Computed values

a photovoltaic cell's simulation (drift-diffusion, with HSE06's gap and AMSET on r²SCAN's bands) predicts that BaRh2Ge4S6 (space group Pbca) has a solar cell efficiency of 13.4 %, a fill factor under solar illumination of 85 %, a J_sc/P_in under sunlight of 118 mA/W and a V_oc under sunlight of 1.34 V.